Simulation summary

SiSn (space group P3m1, trigonal) / LDA / cell volume: 206.5 Å³ / number of formula units Z: 4
NiPd4CuGa2 (space group P4/mmm, tetragonal) / r²SCAN / volume of the unit cell (8 atoms): 108.7 Å³ / volume per atom: 13.59 Å³
Na2Zn(CO3)2 (space group R-3) / r²SCAN / volume of the conventional unit cell (hexagonal axes, Z = 3): 341.9 Å³ / volume per atom: 10.36 Å³
Al2Si2AsP (space group Cm, monoclinic) / PBEsol / cell volume: 508.5 Å³ / number of formula units Z: 4
cadmium(II) sulfide (space group P63/mmc, hexagonal) / r2SCAN+D3(BJ) / cell volume (Z = 2): 81.22 Å³
NpNiGa5 (space group P4/mmm, tetragonal) / r²SCAN / unit cell volume (Z = 1): 121.0 Å³ / volume per atom: 17.28 Å³
Mn2VGa (space group Fm-3m, cubic) / r²SCAN / unit-cell volume: 221.6 Å³ / number of atoms in the cell: 16
Ta2WB2 (space group P4/mbm, tetragonal) / PBEsol / volume of the conventional unit cell (10 atoms): 120.1 Å³
AgZnSO4F (space group C2/c, monoclinic) / CAM-B3LYP / unit cell volume: 395.5 Å³ / number of formula units Z: 4
BaLaCoRuO6 (space group R3) / r2SCAN+U / unit cell volume (hexagonal axes): 382.2 Å³ / number of atoms in the cell: 30
BaSrZr2O6 (space group P4/mmm, tetragonal) / r²SCAN / unit-cell volume (10 atoms): 145.9 Å³
V3Fe2Pt (space group P3m1, trigonal) / MACE-MPA-0 (machine-learned potential) / conventional cell volume: 80.25 Å³ / number of atoms in the cell: 6 / volume per atom: 13.38 Å³
Ta4Nb4NiPd3 (space group I4mm, tetragonal) / rMS-RPBEl / volume of the conventional unit cell: 395.1 Å³ / number of atoms in the cell: 24 / volume per atom: 16.46 Å³
ZnAlPSe (space group R3m, rhombohedral) / r2SCAN+rVV10 / volume of the conventional unit cell (hexagonal axes): 255.6 Å³ / number of formula units Z: 3 / volume per atom: 21.30 Å³
KHTeOF4 (space group P21) / r2SCAN+rVV10 / unit cell volume: 236.8 Å³ / number of atoms in the cell: 16 / volume per atom: 14.80 Å³
Ga4NPAs2 (space group I-42m) / PBEsol / unit cell volume (Z = 2): 298.6 Å³
EuIr2Si2 (space group I4/mmm, tetragonal) / vdW-DF3-opt2 / cell volume V (Z = 2): 169.7 Å³ / volume per atom: 16.97 Å³
spinel Lu2CdSe4 / r2SCAN+rVV10 / conventional cell volume: 1520 Å³ / number of formula units Z: 8 / volume per atom: 27.15 Å³
Sc2RuGeSi (space group C2/m, monoclinic) / r²SCAN / unit cell volume (20 atoms): 349.4 Å³
TaV2Mo3 (space group I4/mmm) / HSE06 / unit cell volume: 358.2 Å³ / number of atoms in the cell: 24
Pb2FeTaO6 (space group P4/mmm) / SevenNet-0 (machine-learned potential) (remark: not the ground state) / unit cell volume (Z = 1): 132.3 Å³ / volume per atom: 13.23 Å³
Lu2Ni2GeSi (space group P-6m2, hexagonal) / PBEsol / cell volume V: 97.71 Å³ / number of formula units Z: 1 / volume per atom: 16.28 Å³
cubic zinc nitride / r2SCANh / unit cell volume: 912.8 Å³ / number of formula units Z: 16 / volume per atom: 11.41 Å³
Na3InCl6 (space group R3, rhombohedral) / PET-OMat-S (machine-learned potential) / unit cell volume (hexagonal axes, 30 atoms): 784.4 Å³ / volume per atom: 26.15 Å³
MnCoGa (space group I4mm) / r²SCAN / conventional cell volume (6 atoms): 76.80 Å³
Cd3Zn2S2Te3 (space group Imm2, orthorhombic) / PBEsol+SOC / cell volume: 550.5 Å³ / number of formula units Z: 2
NaCl-type cesium iodide / MACE-MPA-0 (machine-learned potential) / cell volume V: 465.2 Å³ / number of formula units Z: 4
NbW2 (space group P-3m1) / LDA / cell volume (Z = 1): 47.90 Å³
cesium tetrachloromercurate (space group Pnma, orthorhombic) / BEEF-vdW / unit cell volume: 1117 Å³ / number of atoms in the cell: 28
PdCu3 (space group P63/mmc) / r²SCAN / unit cell volume: 99.04 Å³ / number of atoms in the cell: 8
TiTa8 (space group I4/mmm, tetragonal) / r²SCAN / volume of the conventional unit cell: 322.9 Å³ / number of atoms in the cell: 18
KLiTiI6 (space group P312, trigonal) / r2SCAN+rVV10 / cell volume V: 346.0 Å³ / number of formula units Z: 1 / volume per atom: 38.44 Å³